DFT results

Q: What does PET-OMat-S (machine-learned potential) give for La$_3$YAu$_4$Sn$_4$ [C2/m]?
A: The compression modulus is 68 GPa.